r²SCAN with HSE06 band edges gives a vacancy on the scandium sublattice in scandium tungsten oxide (Sc$_2$WO$_6$) (P4$_2$/mnm, #136) (under the most favorable growth conditions for the defect) a formation energy at the VBM for charge state +2 of 3.03 eV, a formation energy at the VBM for charge state +1 of 4.02 eV, a formation energy at the VBM for charge state 0 of 5.04 eV and a formation energy at the VBM for charge state -3 of 7.77 eV.
r²SCAN with HSE06 band edges gives Al on Ga's site in β-Ga2O3 (C2/m) (site 4i at 0.09 0 0.29, in the growth that favours it most) a formation energy at the VBM for charge state 0 of 0.01 eV.